DFT results

| Crystal | Space group | Method | Result |
|---|---|---|---|
| CdZnSe2 | P3m1 | PET-MAD-S 1.6 (machine-learned potential) | unit cell volume 102.8 Å³; number of atoms in the cell 4 |
| Sb2STe2 | P2/m | r2SCAN+D3(BJ) | unit cell volume 299.9 Å³; number of atoms in the cell 10 |
| B2 NiMn | - | SevenNet-l3i5 (machine-learned potential) | unit cell volume 24.83 Å³; number of atoms in the cell 2; volume per atom 12.42 Å³ |
| Zr5MoN6 | P-6m2 | MS-PBEl | unit cell volume 140.6 Å³; number of atoms in the cell 12 |
| Ga3AlO6 | P-1 | r²SCAN | unit cell volume 203.4 Å³; number of atoms in the cell 20 |
| NbNi2 | Fd-3m | HSE12 | unit cell volume 301.7 Å³; number of formula units Z 8; volume per atom 12.57 Å³ |
| V3Fe | P4/mmm | r²SCAN | unit cell volume (4 atoms) 50.52 Å³ |
| BaAg2As2 | P4/mmm | r²SCAN | unit cell volume 119.1 Å³; number of atoms in the cell 5 |
| Cs2AuI | P4/mmm | r2SCAN+D3(BJ) | unit cell volume (Z = 1) 171.3 Å³ |
| Rb2LaBr5 | Pnma | HSEsol | unit cell volume (Z = 4) 1102 Å³ |
| InAl3N4 | Pm | PET-MAD-S 1.6+D3(BJ) (machine-learned potential) | unit cell volume (8 atoms) 91.92 Å³ |
| LuAgSb2 | P4/nmm | r²SCAN | unit cell volume 190.8 Å³; number of atoms in the cell 8; volume per atom 23.85 Å³ |
| InPb4Te5 | I4/mmm | MACE-MPA-0 (machine-learned potential) | unit cell volume 693.1 Å³; number of atoms in the cell 20 |
| RbKMnCl4 | P21/m | r2SCAN+U+rVV10 | unit cell volume (Z = 2) 420.1 Å³ |
| InAl3N3As | Pm | LDA | unit cell volume 110.3 Å³; number of atoms in the cell 8; volume per atom 13.79 Å³ |
| Sr2Au2AsPO8 | Amm2 | r²SCAN | unit cell volume 413.2 Å³; number of atoms in the cell 28 |